Task: estimate the r2SCAN meta-GGA result for a neutral O vacancy (next to 1 Hf, 1 Ti and 1 W) in Hf2WTiO8 [C2] (36-atom cell).
Answer: density of states within about 0.4 eV of the Fermi level 0.228 states/eV per atom, spin polarisation near the Fermi level 77.62 %, net spin moment of the cell 5.997 μB and largest spin moment on one atom 0.956 μB

Q: What does r2SCAN+D3(BJ) give for a Bi dopant on a Se site (site 1 of 3) in TaW3Se6Te2 [#25] (8.33% Bi)?
A: The density of states within about 0.4 eV of the Fermi level is 0.410 states/eV per atom.

Task: estimate the DFT-LDA result for Sr2ScAu4Ga3 [#115].
Answer: density of states within about 0.4 eV of the Fermi level 0.587 states/eV per atom

Task: estimate the r2SCAN meta-GGA result for an O dopant on a B site in CrB4 [#71] (1 in 24).
Answer: density of states within about 0.4 eV of the Fermi level 0.207 states/eV per atom

Q: What does HSE06 hybrid DFT give for a Ni dopant on a Pd site in Pd2B [#58] (6.25% Ni)?
A: The density of states within about 0.4 eV of the Fermi level is 0.208 states/eV per atom.

Task: estimate the BEEF-vdW result for RhAl2 [#139].
Answer: density of states within about 0.4 eV of the Fermi level 0.337 states/eV per atom

Task: estimate the HISS result for PtPd2Al [#140].
Answer: density of states within about 0.4 eV of the Fermi level 0.391 states/eV per atom

Q: What does HSE12s give for Si substituting for Al in Sc4AlN3 [P63/mmc] (25% Si)?
A: The density of states within about 0.4 eV of the Fermi level is 0.171 states/eV per atom.

Task: estimate the GGA-PBEsol result for YSc3Pd8Cu4 [Immm] (+0.75% uniaxial strain along [001]).
Answer: density of states within about 0.4 eV of the Fermi level 0.324 states/eV per atom, energy relative to the unstrained cell 0.327 meV/atom and uniaxial stress, positive in tension 1.052 GPa

Q: What does GGA-PBEsol give for CoPt3Ni4 [C2] (remark: doubtful: it relaxed to a cell whose proportions differ from the given one's by over 8%)?
A: The density of states within about 0.4 eV of the Fermi level is 1.357 states/eV per atom, the spin polarisation near the Fermi level is -47.65 % and the largest spin moment on one atom is 1.888 μB.

Q: What does TM give for neutral B in an interstitial position in YTi3Pd12 [#123] (32-atom cell)?
A: The density of states within about 0.4 eV of the Fermi level is 0.893 states/eV per atom.

Q: What does BLYP give for ordered Ba0.25Sr0.75ZnIn [#6]?
A: The density of states within about 0.4 eV of the Fermi level is 0.568 states/eV per atom.

Task: estimate the r2SCAN meta-GGA result for VRh2Ga [P4/mmm].
Answer: density of states within about 0.4 eV of the Fermi level 0.640 states/eV per atom

Q: What does r2SCAN meta-GGA give for Mg3GaSn4 [#47]?
A: The density of states within about 0.4 eV of the Fermi level is 0.415 states/eV per atom.

Task: estimate the HSE06 hybrid DFT result for Zr4In2AlGa [Cmmm] (2 + 2 superlattice) (remark: doubtful: the k-mesh, or the interpolation on it, may be too coarse).
Answer: density of states within about 0.4 eV of the Fermi level 0.508 states/eV per atom

Task: estimate the MS2 result for IrAl2 [Fm-3m].
Answer: density of states within about 0.4 eV of the Fermi level 0.417 states/eV per atom

Task: estimate the HSE06 hybrid DFT result for a neutral vacant Ti site (site 3 of 3) in Cr2Ti3NbN6 [#156] (48-atom cell).
Answer: density of states within about 0.4 eV of the Fermi level 0.204 states/eV per atom, spin polarisation near the Fermi level -21.90 %, net spin moment of the cell 21.51 μB and largest spin moment on one atom 2.589 μB

Task: estimate the DFT-LDA result for ordered AgInSe0.5S1.5 [#6].
Answer: density of states within about 0.4 eV of the Fermi level 0.079 states/eV per atom

Q: What does HSE06 hybrid DFT give for FeCoNi4 [#11]?
A: The density of states within about 0.4 eV of the Fermi level is 0.299 states/eV per atom, the spin polarisation near the Fermi level is -26.91 % and the largest spin moment on one atom is 3.356 μB.

Task: estimate the r2SCAN+rVV10 result for Cl substituting for Br (next to 3 Sc and 1 Y) in Y2Sc2BBr5 [C2/m] (1 in 15).
Answer: density of states within about 0.4 eV of the Fermi level 0.381 states/eV per atom

Q: What does BEEF-vdW give for a Rh dopant on a Co site in La5CoSn [#123] (1 in 4)?
A: The density of states within about 0.4 eV of the Fermi level is 1.290 states/eV per atom.

Task: estimate the GGA-PBEsol result for MnCoSi [Pnma].
Answer: density of states within about 0.4 eV of the Fermi level 0.735 states/eV per atom, spin polarisation near the Fermi level -17.19 % and largest spin moment on one atom 2.715 μB
When it is measured, the ordered moment is 2.6 μB (TiNiSi type, for Mn).

Q: What does HSE12 give for ordered Hf0.5Zr0.5NiGe2 [#99]?
A: The density of states within about 0.4 eV of the Fermi level is 0.368 states/eV per atom.

Q: What does DFT-LDA give for CuInSn [#119]?
A: The density of states within about 0.4 eV of the Fermi level is 0.353 states/eV per atom.

Task: estimate the GGA-PBEsol result for a Ge dopant on a Si site (next to 4 Mo, 1 Si and 4 Ti) in Ti2Mo3Si4 [#14] (1 in 16).
Answer: density of states within about 0.4 eV of the Fermi level 0.711 states/eV per atom

Q: What does OFR2 give for Y3AgZn2 [#123]?
A: The density of states within about 0.4 eV of the Fermi level is 0.796 states/eV per atom.

Q: What does HSE06 hybrid DFT give for FeCo6P4 [P-6m2] (remark: not the ground state; doubtful: the cell isn't fully relaxed)?
A: The density of states within about 0.4 eV of the Fermi level is 0.194 states/eV per atom, the spin polarisation near the Fermi level is 19.24 % and the largest spin moment on one atom is 3.265 μB.

Task: estimate the r2SCAN+SOC result for Ru6IrAg [#123].
Answer: density of states within about 0.4 eV of the Fermi level 1.136 states/eV per atom

Task: estimate the LAK result for YCo2Ge2 [#69].
Answer: density of states within about 0.4 eV of the Fermi level 0.495 states/eV per atom

Q: What does r2SCAN+D3(BJ) give for Au4Ag [C2/m]?
A: The density of states within about 0.4 eV of the Fermi level is 0.256 states/eV per atom.

Task: estimate the WC result for AuSe [#15].
Answer: density of states within about 0.4 eV of the Fermi level 0.278 states/eV per atom

Q: What does r2SCAN meta-GGA give for Ge substituting for Ga in HfTaGaC [P-3m1] (1 in 8)?
A: The density of states within about 0.4 eV of the Fermi level is 0.306 states/eV per atom.